Calculated properties

compound  symmetry  case  observed  method  remark  result
β-(In0.125Ga0.875)2O3/β-Al0.75In0.5Ga0.75O3 interface grown on β-Ga2O3(001)  -  -  -  a dielectric-dependent hybrid+SOC  -  conduction-band edge of β-Al0.75In0.5Ga0.75O3 above that of β-(In0.125Ga0.875)2O3 0.229 eV; calculated bandgap of β-(In0.125Ga0.875)2O3 4.863 eV; calculated bandgap of β-Al0.75In0.5Ga0.75O3 4.990 eV
Li5TaO5  C2/m, no. 12  H at an interstitial site, in the growth that favours it most  -  r²SCAN with HSE06 band edges  -  formation energy with the Fermi level at midgap 0.78 eV
TaIrGa  P-6m2, no. 187  -  -  DFT-r2SCAN  -  elastic constant C11 447 GPa; elastic constant C12 221 GPa; elastic constant C13 97.4 GPa; elastic constant C33 485 GPa; elastic constant C44 79.1 GPa
BaMnCm2S5  I4/mcm, no. 140  -  -  DFT-r2SCAN  -  V_zz(Ba) -3.38 ×10²¹ V/m²; η_Q(Ba) 0.00; Ba quadrupolar coupling constant C_Q (absolute value) 19.3 MHz; highest-frequency Ba NQR line 9.63 MHz; V_zz(Mn) -3.61 ×10²¹ V/m²; η_Q(Mn) 0.05
Sc2Mn2Sn2C  C2/m, no. 12  -  -  DFT-r2SCAN  -  plasma energy 2.75 eV; root-mean-square Fermi velocity 3.79 ×10⁵ m/s; product of resistivity and mean free path 26.7 ×10⁻¹⁶ Ω m²; lowest free-carrier plasma energy 1.63 eV; largest principal plasma frequency 4.08 eV; resistivity–mean free path product along the best axis 13.5 ×10⁻¹⁶ Ω m²
C9H16N2O3  P-1, no. 2  -  -  r²SCAN+rVV10  -  occupation n_2p per C atom 2.8; centroid of the occupied C 2p PDOS (E_VBM = 0) -5.30 eV; occupation n_1s per H atom 0.6; centroid of the occupied H 1s PDOS (E_VBM = 0) -5.46 eV; occupation n_2p per O atom 4.8; centroid of the occupied O 2p PDOS (E_VBM = 0) -3.09 eV
Gd2Te3  Pnma, no. 62  -  -  r²SCAN+rVV10  -  elastic constant C44 36.2 GPa; elastic constant C55 28.6 GPa; elastic constant C66 32.7 GPa
V2O3  Fddd  -  V2O3 (R-3c): cohesive energy 6.21 eV per atom (heats of formation); V2O3 (corundum, R-3c): density 4.87 g/cm³ (given as specific gravity)  DFT-r2SCAN  -  crystallographic density D_x 4.83 g/cm3; energy above the convex hull of competing phases 71 meV per atom; atomisation energy per atom 6.16 eV atom⁻¹
Cu5InSi2Se8  P1, no. 1  -  -  r²SCANh  -  formation energy -0.42 eV atom⁻¹
AgHg2AlSe4  I-42m, no. 121  H at an interstitial site  -  a hydrogen-like model (on r²SCAN+rVV10's band mass)  a hydrogen-like estimate  deepest defect energy level (above the VBM or below the CBM, whichever is closer) 0.00 eV; donor CTL below the CB minimum 0.00 eV
film of hexagonal LaCu2 (10-11) on orthorhombic AlInN2 (010) [wurtzite (10-10)]  -  -  -  r²SCAN+rVV10  this method failed a lab check: work of separation  separation work 2.84 J m-2
FePdPt2O6  Cmmm  -  -  r²SCAN+U  -  bulk-to-shear modulus ratio 2.84; longitudinal elastic wave velocity (v_l) 5.74 km/s; shear sound velocity 2.81 km/s; average sound speed v_avg 3.16 km/s; T_Debye 420 K; amorphous limit of the lattice thermal conductivity 1.3 W/mK